Calculated properties

- P212121 As2O5(110) on P4/nbm BaAl2Te4(100), fit 2: r²SCAN+rVV10 interface separation energy 0.669 J/m², shortest interatomic distance across the interface 1.75 Å, interfacial dipole energy 1.31 eV
- tetragonal Mn2Au (001)/cubic CdTe (100) stack: r²SCAN+rVV10 (remark: this method failed a lab check: work of separation) interface separation energy 1.55 J/m²
- Imma MgB7(001) on P63mc InN(10-10): r²SCAN+rVV10 interface separation energy 3.65 J/m², shortest interatomic distance across the interface 1.47 Å, interfacial dipole energy 0.0958 eV
- Sn(100) on InTaO4(−111) (wolframite structure): r²SCAN+rVV10 (remark: this method failed a lab check: a work of adhesion's change between two substrates) work of interfacial separation per unit area 0.66 J/m², W_adh (upper limit 2 × metal surface energy) 0.66 J/m², wetting angle θ 83 degrees
- I4/mmm VNi3(001) on F-43m BN(110): r²SCAN+rVV10 (remark: this method failed a lab check: work of separation) interface separation energy 3.15 J/m²
- Fm-3m ZrN(100) on Fm-3m Tl2PtCl6(100): r²SCAN+rVV10 (remark: this method failed a lab check: work of separation) interface separation energy 0.840 J/m²
- Pm-3m VTc(111) on C2/c LuNbO4(010): r²SCAN+rVV10 (remark: this method failed a lab check: work of separation) interface separation energy 1.67 J/m²
- α-B6O (01-12)/cubic MnS (100) stack: r²SCAN+rVV10 interface separation energy 1.88 J/m², shortest interatomic distance across the interface 1.93 Å, interfacial dipole energy 1.28 eV
- cubic ScS (100)/rock-salt MgO (100) stack: r²SCAN+rVV10 (remark: this method failed a lab check: work of separation) interface separation energy 0.496 J/m²
- tetragonal Ta2Si (101)/tetragonal ZrO2 (001) stack: r²SCAN+rVV10 (remark: this method failed a lab check: work of separation) interface separation energy 2.17 J/m²
- rhombohedral SnSb2Te4 (0001)/fluorite CaF2 (111) stack: r²SCAN+rVV10 interface separation energy 0.208 J/m², shortest interatomic distance across the interface 3.25 Å, interfacial dipole energy 0.0320 eV
- Sn (100) coating on YF3 (111): r²SCAN+rVV10 (remark: this method failed a lab check: a work of adhesion's change between two substrates) work of interfacial separation per unit area 0.32 J/m², W_adh (upper limit 2 × metal surface energy) 0.32 J/m², wetting angle θ 118 degrees